[r2SCAN] half-Heusler HfCoBi (F-43m): unit-cell volume (12 atoms) = 232.7 Å³
[r2SCAN] Cd3Hg2S4Se (R3m): unit-cell volume (hexagonal axes, 30 atoms) = 789.4 Å³, volume per atom = 26.31 Å³
[r2SCAN] CaCuZnP2 (P3m1): unit-cell volume (5 atoms) = 90.55 Å³
[PBEsol] Mg32Rh31PbSi32 (Cm): unit-cell volume = 2947 Å³, number of formula units Z = 2
[HSE06+D3] SiH4 (I-43m) (remark: doubtful: two programs disagree under rVV10): unit-cell volume (10 atoms) = 140.6 Å³
[SCAN+rVV10] BaPdAlGa (R3m): unit-cell volume (hexagonal axes) = 297.1 Å³, number of formula units Z = 3
[GFN1-xTB (tight binding)] wurtzite BP (P6_3mc): unit-cell volume (4 atoms) = 47.93 Å³
[SevenNet-l3i5 (machine-learned potential)] alpha-Zn3P2 (P42/nmc): unit-cell volume (40 atoms) = 755.6 Å³, volume per atom = 18.89 Å³
[PBEsol] Bi2O2Te (I4/mmm): unit-cell volume = 198.8 Å³, number of atoms in the cell = 10
[PBEsol] LiCu2 (P6/mmm): unit-cell volume = 36.67 Å³, number of formula units Z = 1, volume per atom = 12.22 Å³
[PBE] InGa2Sb3 (Cm): unit-cell volume (Z = 4) = 771.6 Å³
[r2SCAN+rVV10] Zr(SCN)2S (P-1): unit-cell volume (16 atoms) = 337.9 Å³
[r2SCAN] Ti6Mn5Co (Immm): unit-cell volume = 323.3 Å³, number of atoms in the cell = 24
[HSE06] LuTaO4 (I41/a): unit-cell volume (24 atoms) = 287.9 Å³, volume per atom = 12.00 Å³
[PET-OMAD-S+D3(BJ) (machine-learned potential)] PtS2 (Fd-3m): unit-cell volume (Z = 16) = 926.3 Å³
[PBEsol] SrPtSn (P4/nmm): unit-cell volume = 157.2 Å³, number of formula units Z = 2, volume per atom = 26.19 Å³
[r2SCAN] CoAu5In2Bi2 (P3m1): unit-cell volume (Z = 1) = 218.8 Å³, volume per atom = 21.88 Å³
[PET-OMat-S (machine-learned potential)] Nb2SC MAX phase: unit-cell volume = 112.1 Å³, number of formula units Z = 2
[r2SCAN] CdHg2Zn2S5 (R3m): unit-cell volume (hexagonal axes) = 695.3 Å³, number of formula units Z = 3, volume per atom = 23.18 Å³
[PBEsol] CaF2-type NiSi2: unit-cell volume (12 atoms) = 156.5 Å³
[PBE+D3(BJ)] Na2FCl (P4/mmm): unit-cell volume (Z = 1) = 72.52 Å³, volume per atom = 18.13 Å³
[r2SCAN+D4] TiSiTe (P4/ncc): unit-cell volume = 1288 Å³, number of atoms in the cell = 60, volume per atom = 21.47 Å³
[r2SCAN] Sc2Ag2Cu2MgIn (P-4m2): unit-cell volume (8 atoms) = 140.8 Å³
[PBEsol] MgIn2S4 (Fd-3m): unit-cell volume (Z = 8) = 1245 Å³, volume per atom = 22.24 Å³